DFT results

Q: What does r²SCAN give for LiB [P63/mmc]?
A: The conventional cell volume is 43.44 Å³ and the number of formula units Z is 2.

Task: estimate the r²SCAN result for SnNiFeMn [F-43m, #216].
Answer: conventional cell volume (16 atoms) 219.5 Å³ and volume per atom 13.72 Å³

Q: What does r²SCAN+rVV10 give for Bi3In3Hf12Cs [P-3m1, #164]?
A: The volume of the unit cell (38 atoms) is 942.8 Å³.

Task: estimate the PBE+D3(BJ) result for Rb4PF [P-6m2, #187].
Answer: unit cell volume (Z = 1) 196.4 Å³ and volume per atom 32.73 Å³

Q: What does r²SCAN give for Mn4Se3S2 [C2/m]?
A: The volume of the unit cell (Z = 2) is 355.9 Å³ and the volume per atom is 19.77 Å³.

Q: What does GGA-PBEsol give for chalcopyrite TlCuTe2?
A: The cell volume (Z = 4) is 491.6 Å³ and the volume per atom is 30.73 Å³.

Task: estimate the r²SCAN result for Ca2Pt3AuSi4 [P-4m2].
Answer: volume of the unit cell 177.7 Å³ and number of atoms in the cell 10

Q: What does r²SCAN+rVV10 give for TiTlLi3S4 [P-43m, #215]?
A: The unit cell volume (9 atoms) is 224.2 Å³ and the volume per atom is 24.91 Å³.

Task: estimate the PET-MAD-S 1.6 (machine-learned potential) result for Sn3SiSe8 [C2/m, #12].
Answer: unit-cell volume 609.8 Å³ and number of formula units Z 2

Q: What does r²SCAN+U give for CoAgF3 [P-1, #2]?
A: The unit cell volume is 138.9 Å³ and the number of formula units Z is 2.

Q: What does rev-vdW-DF2 give for HgBi2Te4 [R-3m, #166]?
A: The unit cell volume (hexagonal axes) is 689.0 Å³, the number of atoms in the cell is 21 and the volume per atom is 32.81 Å³.

Q: What does DFT-LDA give for cesium tetrachlorocuprate [I4/mmm, #139]?
A: The volume of the unit cell is 381.6 Å³ and the number of formula units Z is 2.

Task: estimate the r²SCAN+rVV10 result for CsCdAs [P4/nmm].
Answer: unit cell volume (Z = 2) 185.0 Å³

Q: What does MACE-MPA-0 (machine-learned potential) give for Ni2LaSi2N [P4/mmm, #123]?
A: The unit cell volume (6 atoms) is 84.89 Å³.

Task: estimate the MACE-MPA-0 (machine-learned potential) result for rock-salt NaF [Fm-3m].
Answer: unit cell volume 106.6 Å³ and number of formula units Z 4

Task: estimate the r²SCAN result for Au3SmLi2 [P63/mmc, #194].
Answer: cell volume V (Z = 2) 225.1 Å³

Q: What does r²SCAN give for Co7Fe5Si8 [Pm, #6]?
A: The volume of the conventional unit cell (Z = 1) is 211.4 Å³.

Q: What does r²SCAN give for CaLiSb [Pnma, #62]?
A: The volume of the unit cell (Z = 4) is 294.7 Å³.

Q: What does HSE give for Pd2Zr3Hf [P4mm, #99]?
A: The cell volume is 119.2 Å³, the number of formula units Z is 1 and the volume per atom is 19.86 Å³.

Q: What does GGA-PBE give for Pt4Ge3P [Pm, #6]?
A: The volume of the unit cell (8 atoms) is 133.8 Å³.

Task: estimate the GGA-PBEsol result for Bi4LiSb3O14 [C2/c, #15].
Answer: unit cell volume 1182 Å³ and number of formula units Z 4

Q: What does r²SCAN+rVV10 give for HfPdBi2O6 [R-3m, #166]?
A: The unit-cell volume (hexagonal axes) is 433.8 Å³ and the number of atoms in the cell is 30.

Task: estimate the PET-OMat-S (machine-learned potential) result for InCu2Pt3 [Cmmm, #65].
Answer: unit cell volume 362.5 Å³ and number of atoms in the cell 24

Q: What does GGA-PBE give for Cu4Pd5Cr3 [Pmmn, #59]?
A: The unit cell volume is 338.4 Å³ and the number of formula units Z is 2.